Computed values

PBEsol+DMFT gives HfTiCoSi2 (space group I-4m2) an electronic specific heat coefficient of 27.640 mJ/(mol K²). PBEsol+DMFT predicts that SrLaRu2Ge2 (space group P4mm) (+6.75% shear strain between [100] and [001]) has an electronic specific heat coefficient of 12.576 mJ/(mol K²).